* PbSn$_{3}$O$_{8}$ (Immm): r2SCAN+rVV10 m$_{h}$* along the heaviest direction 2.01 m₀, energy separation between the highest and second-highest valence bands at the VBM k-point 0.73 eV, minimum splitting between the top two valence bands near the VBM 0.51 eV, abs(E$_{v}$↑ − E$_{v}$↓) 0.00 eV
* ScSnSe$_{3}$ (P$\bar{3}$1m): r2SCAN+rVV10 m$_{h}$* along the heaviest direction 1.03 m₀, energy separation between the highest and second-highest valence bands at the VBM k-point 0.95 eV, minimum splitting between the top two valence bands near the VBM 0.41 eV, abs(E$_{v}$↑ − E$_{v}$↓) 0.00 eV